1. monoclinic ClErMoO<sub>4</sub> (C2/m, #12), chromium incorporated on the molybdenum sublattice (CrMo): r2SCAN with HSE06 band edges (remark: further charges may be stable) emission bandwidth at 300 K for hole capture by a center of charge -1 0.73 eV
2. rocksalt yttrium mononitride (Fm-3m, #225), carbon incorporated on the nitrogen sublattice (CN): r2SCAN with HSE06 band edges emission bandwidth at 300 K for hole capture by a center of charge -1 0.36 eV
3. tetragonal HfO<sub>4</sub>Sr<sub>2</sub> (I4<sub>1</sub>/acd, #142), vacancy on the oxygen sublattice (VO), Wyckoff 16d, x = 0, y = 0.25, z = 0.29: r2SCAN with HSE06 band edges (remark: further charges may be stable; The perfect crystal gains by a distortion that a defect or a carrier set off in another calculation, so it is probably unstable at 0 K, and these numbers are for the undistorted form) emission bandwidth at 300 K for hole capture by a center of charge +1 0.59 eV
4. orthorhombic P<sub>2</sub>O<sub>5</sub> (diphosphorus pentoxide) (Fdd2, #43), sulfur incorporated on the oxygen sublattice (SO), 16b (0.08, 0.31, 0.02): r2SCAN with HSE06 band edges (remark: further charges may be stable) PL band width W(300 K) for electron capture by the +1 state 0.89 eV
5. Ruddlesden-Popper Ba<sub>2</sub>S<sub>4</sub>Zr, niobium incorporated on the zirconium sublattice (NbZr): r2SCAN+rVV10 with HSE06 band edges (remark: further charges may be stable; The perfect crystal gains by a distortion that a defect or a carrier set off in another calculation, so it is probably unstable at 0 K, and these numbers are for the undistorted form) emission bandwidth at 300 K for hole capture by a center of charge 0 0.32 eV
6. rhombohedral O<sub>9</sub>Te<sub>4</sub> (R-3, #148), chlorine incorporated on the oxygen sublattice (ClO), on the 18f position with (x, y, z) = (0.03, 0.18, 0.9): r2SCAN+rVV10 with HSE06 band edges emission bandwidth at 300 K for hole capture by a center of charge -1 0.60 eV
7. GaLiO<sub>6</sub>Si<sub>2</sub> clinopyroxene (C2/c, #15), vacancy on the gallium sublattice (VGa): r2SCAN with HSE06 band edges (remark: The perfect crystal gains by a distortion that a defect or a carrier set off in another calculation, so it is probably unstable at 0 K, and these numbers are for the undistorted form) PL band width W(300 K) for electron capture by the -2 state 0.86 eV
8. C-type scandia, hydrogen incorporated on the oxygen sublattice (HO): DD-RSH-CAM emission bandwidth at 300 K for hole capture by a center of charge 0 0.69 eV